Simulation summary

Within r2SCAN+rVV10, amorphous La53Zr40Te7 oxide (remark: a learned potential made the glass) is found to have a 300 K min. thermal conductivity (Cahill-Pohl) of 0.78 W/m-K, a high-temperature limit of the Cahill-Pohl minimum thermal conductivity of 0.85 W/m-K, a longitudinal sound velocity of 4.62 km/s and a shear wave speed of 2.39 km/s.
BaAuZn (Immm, orthorhombic) was studied in DFT (r2SCAN), where its L* equals 82, its CIELAB a* equals 0.00, its CIELAB b* equals 5 and its CIELAB chroma C* equals 5.